{"formula": "Sr6AsP2I3", "sg": "C2/m", "xc": "r2SCAN+rVV10", "unit cell volume [Å³]": 829.2, "number of atoms in the cell": 24}
{"formula": "Zn2Cd2TeS3", "sg": "#8", "xc": "r²SCAN", "cell volume [Å³]": 391.2, "number of formula units Z": 2}